Computed values

According to r2SCAN+U, YFeF6 (R-3) has a specific capacity Q at full Li insertion of 101 mAh/g and an average voltage V_ave on Li uptake of 3.11 V.